Calculated properties

Zn2HfO4 (#227) by PBEsol -> formation energy -2.24 eV per atom
CaY2 (#63) by r²SCAN -> formation energy 0.07 eV per atom
MnScN2 (#14) by HSE06 -> formation energy -1.21 eV per atom
Bi4Se3 (#12) by rev-vdW-DF2 -> formation energy -0.27 eV per atom
ScIn2AlN4 (R-3m) by r²SCAN -> formation energy -0.78 eV per atom
Tl3PaU2Se6 (C2/m) by r2SCAN+rVV10 -> formation energy -1.17 eV per atom
ordered MgTe0.5Se0.5 (#129), 4/4 superlattice by PET-OMAD-S+D3(BJ) (machine-learned potential) -> formation energy -1.04 eV per atom
Ca2CuNi2V3O12 (#15) by r2SCAN+U -> formation energy -2.31 eV per atom
Nb2WCN2 (P-6m2) by r2SCAN+SOC (remark: doubtful: it includes the strain energy of another functional's geometry) -> formation energy -0.73 eV per atom
HgP (#205) by r²SCAN -> formation energy 0.07 eV per atom
Ba2Pt2Pd2Sb3 (I-4m2) by r²SCAN -> formation energy -0.85 eV per atom
La2Ti2SiO9 (#12) by vdW-DF-cx (remark: doubtful: it includes the strain energy of another functional's geometry) -> formation energy -3.42 eV per atom